Computed values

When SrAs [P-62m] (temperature: 300) is calculated with PET-OMAD, anharmonic (SCPH), static frequency at 300 K, on a structure that the potential relaxed and DFT didn't, the static frequency of the lowest optical mode at Γ at 300 K by SCPH in a learned potential is 85 cm⁻¹.